Calculated properties

[r2SCANh] strontium azide (Sr(N₃)₂) (Fddd, #70): total spin moment = 0.00 μB per formula unit
[r2SCAN+rVV10] Ca₂SnS₄ (P2/m, #10): total spin moment = 0.00 μB per formula unit
[r2SCAN] Sc₂SiSb (Cmcm, #63): total spin moment = 0.00 μB per formula unit
[PBEsol] Ca₄Ag₄Cd (I4/mmm, #139): total spin moment = 0.00 μB per formula unit
[r2SCAN] Ti₈O₁₃ (R3̄, #148): total spin moment = 0.00 μB per formula unit
[r2SCAN+U] Fe₃Cr₃O₈ (Pmma, #51): total spin moment = 6.00 μB per formula unit
[r2SCAN] TaRu₅Ga₄ (P4/mmm, #123): total spin moment = 0.3 μB per formula unit
[r2SCAN+D4] LaAsTe (Pnma): total spin moment = 0.00 μB per formula unit
[r2SCAN] PaCo₄Sn (R3m, #160): total spin moment = 4.97 μB per formula unit
[r2SCAN] IrBi₂ (Pbcn, #60): total spin moment = 0.00 μB per formula unit
[r2SCAN+rVV10] La₂Ni₂I (P2₁/m, #11): total spin moment = 0.00 μB per formula unit
[HISS] YMn₃In₉ (C2/m, #12) (remark: another spin order may be lower): total spin moment = 11.31 μB per formula unit